Calculated properties

Pnma Na2S5(110) on I-42d CuInSe2(110) was studied in r²SCAN+rVV10 with HSE06 band edges, where its valence offset (film less substrate) equals -0.868 eV and its conduction offset (film less substrate) equals 1.17 eV.